{"compound": "Co₄Lu₃LaSi₄", "space_group": "I4mm", "method": "PBEsol", "unit cell volume [Å³]": 400.1, "number of atoms in the cell": 24, "volume per atom [Å³]": 16.67}
{"compound": "GaCa₃AsO₃", "space_group": "P6₃/mmc", "method": "BLYP", "unit-cell volume [Å³]": 344.9, "number of atoms in the cell": 16}
{"compound": "PdSeS", "space_group": "Pca2₁", "method": "r2SCAN", "cell volume V [Å³]": 260.4, "number of atoms in the cell": 12}
{"compound": "NaNb2Se3S", "space_group": "P3m1", "method": "r²SCAN+rVV10", "unit-cell volume [Å³]": 148.0, "number of formula units Z": 1}